tetragonal CaF11Pd2 (I4/mcm, #140) by r2SCAN meta-GGA -> Pugh's ductility index (B/G) 2.27, compressional wave velocity 4.91 km s⁻¹, speed of sound (transverse waves) 2.59 km s⁻¹, v_m 2.89 km s⁻¹, T_Debye 357 K, minimum lattice contribution to the thermal conductivity 0.97 W/(m K)
monoclinic Ir2PtTe6 (C2/m, #12) by r2SCAN+rVV10 (remark: metallic, and in good metals electrons carry most of the heat) -> Pugh's ductility index (B/G) 2.39, compressional wave velocity 3.75 km s⁻¹, speed of sound (transverse waves) 1.94 km s⁻¹, v_m 2.17 km s⁻¹, T_Debye 223 K, minimum lattice contribution to the thermal conductivity 0.50 W/(m K)
beta-PrZnPO (R-3m) by r2SCAN meta-GGA -> Pugh's ductility index (B/G) 1.85, compressional wave velocity 5.52 km s⁻¹, speed of sound (transverse waves) 3.10 km s⁻¹, v_m 3.45 km s⁻¹, T_Debye 390 K, minimum lattice contribution to the thermal conductivity 0.94 W/(m K)
tetragonal Pd3Zn2 (P4/mmm, #123) by r2SCAN meta-GGA (remark: metallic, and in good metals electrons carry most of the heat) -> Pugh's ductility index (B/G) 2.94, compressional wave velocity 4.75 km s⁻¹, speed of sound (transverse waves) 2.30 km s⁻¹, v_m 2.58 km s⁻¹, T_Debye 318 K, minimum lattice contribution to the thermal conductivity 0.89 W/(m K)